Sc3Se5 (C2/m) / PET-MAD, harmonic, at constant volume, on a structure that the potential relaxed and DFT didn't / harmonic heat capacity at 298 K by a learned potential 189.6 J/(mol K)
tetragonal Mn2CoPt (P4/mmm) / DFT-r2SCAN / energy above the ground-state hull 48 meV per atom / E_coh 4.64 eV per atom / DOS at the Fermi level 0.44 per eV per atom / unrenormalised electronic heat capacity coefficient 4.12 mJ/(mol K²) / crystallographic density D_x 11.36 g/cm3 / formation enthalpy with spin-orbit coupling -0.418 eV per atom
monoclinic Na2Mn(SO4)2·2H2O (P21/c) / r2SCAN+U / phonon entropy at 50 K 28 J/(mol K) / phonon entropy at 100 K 97 J/(mol K) / phonon entropy at 200 K 222 J/(mol K) / phonon entropy at 298 K 323 J/(mol K) / phonon entropy at 600 K 555 J/(mol K) / phonon entropy at 1000 K 758 J/(mol K)
hexagonal FeTa4Se8 (P63/mmc) / DFT-r2SCAN / energy above the ground-state hull 0.0 meV per atom / E_coh 5.24 eV per atom / DOS at the Fermi level 0.35 per eV per atom / unrenormalised electronic heat capacity coefficient 10.8 mJ/(mol K²) / crystallographic density D_x 8.69 g/cm3 / formation enthalpy with spin-orbit coupling -0.871 eV per atom
tetragonal Ca2LaAg (P4mm) / DFT-r2SCAN / energy above the ground-state hull 55 meV per atom / E_coh 2.86 eV per atom / DOS at the Fermi level 0.83 per eV per atom / unrenormalised electronic heat capacity coefficient 7.84 mJ/(mol K²) / crystallographic density D_x 3.96 g/cm3
tetragonal Zn5Al2S8 (I-4m2) / DFT-r2SCAN / phonon entropy at 50 K 38 J/(mol K) / phonon entropy at 100 K 123 J/(mol K) / phonon entropy at 200 K 285 J/(mol K) / phonon entropy at 298 K 408 J/(mol K) / phonon entropy at 600 K 652 J/(mol K) / phonon entropy at 1000 K 838 J/(mol K)
orthorhombic Zr3GeO (Cmcm) / DFT-r2SCAN / energy above the ground-state hull 27 meV per atom / E_coh 6.38 eV per atom / DOS at the Fermi level 0.35 per eV per atom / unrenormalised electronic heat capacity coefficient 4.15 mJ/(mol K²) / crystallographic density D_x 7.17 g/cm3
tetragonal TiRu3Ga2 (P4/mmm) / DFT-r2SCAN / energy above the ground-state hull 34 meV per atom / E_coh 5.43 eV per atom / DOS at the Fermi level 0.65 per eV per atom / unrenormalised electronic heat capacity coefficient 9.18 mJ/(mol K²) / crystallographic density D_x 9.85 g/cm3